Calculated properties

compound	symmetry	theory	calculated Eg [eV]
monoclinic SiTe2 (silicon ditelluride)	P21/c, No. 14	hybrid DFT (HSE06)	1.60